DFT results

With PET-OMAD-S (machine-learned potential), we obtain for indium aluminum gallium arsenide (In₄AlGaAs₆) (Cm) a unit cell volume of 631.6 Å³ and a number of formula units Z of 2.
Calculations on ZnSnGe₂N₄ (Cm) with r2SCAN meta-GGA yield a unit cell volume (16 atoms) of 215.9 Å³.
With vdW-DF3-opt2, we obtain for tiemannite (mercury selenide) a unit cell volume (8 atoms) of 238.2 Å³.
Calculations on calcium magnesium nitride (CaMg₂N₂) (P-3m1) with HSE06 hybrid DFT yield a unit cell volume of 65.20 Å³ and a number of formula units Z of 1.
Calculations on calcium copper oxide (CaCuO₂) (P4/mmm) with r²SCAN+D3(BJ) yield a unit cell volume of 45.79 Å³, a number of atoms in the cell of 4 and a volume per atom of 11.45 Å³.
With r2SCAN meta-GGA, we obtain for GaPOS3 (P1) a unit cell volume of 126.0 Å³, a number of atoms in the cell of 6 and a volume per atom of 21.01 Å³.
With DFT (PBE), we obtain for indium gallium aluminum antimonide (In₂Ga₃AlSb₆) (P3m1) a unit cell volume of 390.2 Å³, a number of formula units Z of 1 and a volume per atom of 32.52 Å³.
With EAM (force field), we obtain for B2 PdMg a unit cell volume (2 atoms) of 35.90 Å³.
Calculations on beryllium cadmium telluride (Be₄CdTe₅) (P3m1) with GFN1-xTB (tight binding) yield a unit cell volume (20 atoms) of 473.1 Å³ and a volume per atom of 23.66 Å³.
With DFT (PBEsol), we obtain for ScAl4BN6 (P3m1) a unit cell volume (Z = 1) of 124.1 Å³.
Calculations on intermetallic Mn₅Co (Amm2) with r2SCAN meta-GGA yield a unit cell volume of 123.6 Å³ and a number of atoms in the cell of 12.
Calculations on silver (Ag) (Fm-3m) with SCC-DFTB (tight binding) yield a unit cell volume of 77.06 Å³ and a number of atoms in the cell of 4.
Calculations on CaInGa2 (Cmcm) with SevenNet-0 (machine-learned potential) yield a unit cell volume of 367.6 Å³, a number of atoms in the cell of 16 and a volume per atom of 22.97 Å³.
Calculations on intermetallic RePt₇ (Fm-3m) with r2SCAN meta-GGA yield a unit cell volume (Z = 4) of 487.4 Å³ and a volume per atom of 15.23 Å³.
Calculations on intermetallic Ta₃Mo (P2/m) with EAM (force field) yield a unit cell volume of 69.23 Å³ and a number of formula units Z of 1.
Calculations on HfZr3Co4Ni4In4 (P-43m) with DFT (PBEsol) yield a unit cell volume of 238.8 Å³ and a number of atoms in the cell of 16.
With optB88-vdW, we obtain for intermetallic TaPt₂ (Cmcm) a unit cell volume of 197.0 Å³, a number of atoms in the cell of 12 and a volume per atom of 16.42 Å³.
Calculations on Co2Zn2GaSn (Amm2) with r2SCAN meta-GGA yield a unit cell volume (Z = 2) of 187.6 Å³ and a volume per atom of 15.64 Å³.
With PBEsol+D3(BJ), we obtain for magnesium zinc oxide (Mg₂ZnO₃) (P-3m1) a unit cell volume of 55.43 Å³ and a number of atoms in the cell of 6.
With r2SCAN meta-GGA, we obtain for intermetallic V₄Zn₅ (I4/mmm) a unit cell volume of 247.1 Å³, a number of atoms in the cell of 18 and a volume per atom of 13.73 Å³.
With r²SCAN+rVV10, we obtain for bismuth nickel telluride (BiNi₂Te₃) (P-3m1) a unit cell volume of 277.4 Å³ and a number of formula units Z of 2.
Calculations on rock-salt scandium arsenide with AM05 yield a unit cell volume of 158.8 Å³ and a number of atoms in the cell of 8.
Calculations on K2CdO2 (Pbcn) with DFT (PBE) yield a unit cell volume (Z = 4) of 399.0 Å³ and a volume per atom of 19.95 Å³.
Calculations on SnSr₂SiGe (Pm) with HSE06 hybrid DFT yield a unit cell volume of 138.9 Å³ and a number of atoms in the cell of 5.